DFT results

According to r2SCAN+rVV10, glassy AlHfZrYOx (Al:Hf:Zr:Y = 72:12:9:7) (remark: a learned potential made the glass; this method failed its lab check; its conductivities tend to be low) has a κ_AF(600 K) of 1.37 W m⁻¹ K⁻¹.

At the r2SCAN+rVV10 level, glassy Ge–Sb–Te (24 at.% Ge, 8 at.% Sb and 68 at.% Te) (remark: a learned potential made the glass; this method failed its lab check; its conductivities tend to be low) shows a κ_AF(600 K) of 0.132 W m⁻¹ K⁻¹.

At the r2SCAN+rVV10 level, glassy Ge–Sb–Se (12 at.% Ge, 34 at.% Sb and 54 at.% Se) (remark: a learned potential made the glass; this method failed its lab check; its conductivities tend to be low) shows a κ_AF(600 K) of 0.157 W m⁻¹ K⁻¹.

According to r2SCAN+rVV10, glassy SnGaWOx (Sn:Ga:W = 60:31:9) (remark: a learned potential made the glass; this method failed its lab check; its conductivities tend to be low) has a κ_AF(100 K) of 0.422 W m⁻¹ K⁻¹, a κ_AF(150 K) of 0.569 W m⁻¹ K⁻¹, a κ_AF(200 K) of 0.671 W m⁻¹ K⁻¹, a κ_AF(250 K) of 0.743 W m⁻¹ K⁻¹, a κ_AF(400 K) of 0.859 W m⁻¹ K⁻¹ and a κ_AF(500 K) of 0.895 W m⁻¹ K⁻¹.

At the r2SCAN+rVV10 level, glassy HfScZrSiOx (Hf:Sc:Zr:Si = 59:17:15:9) (remark: a learned potential made the glass; this method failed its lab check; its conductivities tend to be low) shows a κ_AF(100 K) of 0.399 W m⁻¹ K⁻¹, a κ_AF(150 K) of 0.560 W m⁻¹ K⁻¹, a κ_AF(200 K) of 0.681 W m⁻¹ K⁻¹, a κ_AF(250 K) of 0.768 W m⁻¹ K⁻¹, a κ_AF(400 K) of 0.908 W m⁻¹ K⁻¹ and a κ_AF(500 K) of 0.951 W m⁻¹ K⁻¹.

At the r2SCAN+rVV10 level, glassy In-Zn-Sn-O (cation ratio In:Zn:Sn = 45:36:19) (remark: a learned potential made the glass; this method failed its lab check; its conductivities tend to be low) shows a κ_AF(600 K) of 0.889 W m⁻¹ K⁻¹.

At the r2SCAN+rVV10 level, glassy Sb–Te (46 at.% Sb and 54 at.% Te) (remark: a learned potential made the glass; this method failed its lab check; its conductivities tend to be low) shows a κ_AF(100 K) of 0.150 W m⁻¹ K⁻¹, a κ_AF(150 K) of 0.157 W m⁻¹ K⁻¹, a κ_AF(200 K) of 0.159 W m⁻¹ K⁻¹, a κ_AF(250 K) of 0.160 W m⁻¹ K⁻¹, a κ_AF(400 K) of 0.162 W m⁻¹ K⁻¹ and a κ_AF(500 K) of 0.162 W m⁻¹ K⁻¹.

According to r2SCAN+rVV10, glassy SiLiOx (Si:Li = 67:33) (remark: a learned potential made the glass; this method failed its lab check; its conductivities tend to be low) has a κ_AF(100 K) of 0.479 W m⁻¹ K⁻¹, a κ_AF(150 K) of 0.684 W m⁻¹ K⁻¹, a κ_AF(200 K) of 0.830 W m⁻¹ K⁻¹, a κ_AF(250 K) of 0.935 W m⁻¹ K⁻¹, a κ_AF(400 K) of 1.12 W m⁻¹ K⁻¹ and a κ_AF(500 K) of 1.19 W m⁻¹ K⁻¹.

According to r2SCAN+rVV10, glassy In-Zn-Sn-O (cation ratio In:Zn:Sn = 64:22:14) (remark: a learned potential made the glass; this method failed its lab check; its conductivities tend to be low) has a κ_AF(100 K) of 0.452 W m⁻¹ K⁻¹, a κ_AF(150 K) of 0.590 W m⁻¹ K⁻¹, a κ_AF(200 K) of 0.685 W m⁻¹ K⁻¹, a κ_AF(250 K) of 0.749 W m⁻¹ K⁻¹, a κ_AF(400 K) of 0.846 W m⁻¹ K⁻¹ and a κ_AF(500 K) of 0.874 W m⁻¹ K⁻¹.

According to r2SCAN+rVV10, glassy Sn–Ge–Si–S (9 at.% Sn, 50 at.% Ge, 11 at.% Si and 30 at.% S) (remark: a learned potential made the glass; this method failed its lab check; its conductivities tend to be low) has a κ_AF(100 K) of 0.223 W m⁻¹ K⁻¹, a κ_AF(150 K) of 0.249 W m⁻¹ K⁻¹, a κ_AF(200 K) of 0.261 W m⁻¹ K⁻¹, a κ_AF(250 K) of 0.267 W m⁻¹ K⁻¹, a κ_AF(400 K) of 0.274 W m⁻¹ K⁻¹ and a κ_AF(500 K) of 0.276 W m⁻¹ K⁻¹.

At the r2SCAN+rVV10 level, amorphous Sb30Ge17Te34Se19 (remark: a learned potential made the glass; this method failed its lab check; its conductivities tend to be low) shows a κ_AF(100 K) of 0.153 W m⁻¹ K⁻¹, a κ_AF(150 K) of 0.160 W m⁻¹ K⁻¹, a κ_AF(200 K) of 0.163 W m⁻¹ K⁻¹, a κ_AF(250 K) of 0.164 W m⁻¹ K⁻¹, a κ_AF(400 K) of 0.165 W m⁻¹ K⁻¹ and a κ_AF(500 K) of 0.166 W m⁻¹ K⁻¹.

According to r2SCAN+rVV10, glassy GaGeInZnOx (Ga:Ge:In:Zn = 29:29:29:13) (remark: a learned potential made the glass; this method failed its lab check; its conductivities tend to be low) has a κ_AF(600 K) of 0.796 W m⁻¹ K⁻¹.

According to r2SCAN+rVV10, glassy Si-Ca-O-N (cation ratio Si:Ca = 77:23, N/(N+O) = 0.52) (remark: a learned potential made the glass; this method failed its lab check; its conductivities tend to be low) has a κ_AF(600 K) of 1.20 W m⁻¹ K⁻¹.

According to r2SCAN+rVV10, amorphous Zn54In22Sn19Ga5 oxide (remark: a learned potential made the glass; this method failed its lab check; its conductivities tend to be low) has a κ_AF(600 K) of 0.890 W m⁻¹ K⁻¹.

At the r2SCAN+rVV10 level, glassy Ge–Te–Se (44 at.% Ge, 18 at.% Te and 38 at.% Se) (remark: a learned potential made the glass; this method failed its lab check; its conductivities tend to be low) shows a κ_AF(600 K) of 0.171 W m⁻¹ K⁻¹.

According to r2SCAN+rVV10, glassy ZrHfTaTiOx (Zr:Hf:Ta:Ti = 31:28:23:18) (remark: a learned potential made the glass; this method failed its lab check; its conductivities tend to be low) has a κ_AF(600 K) of 1.03 W m⁻¹ K⁻¹.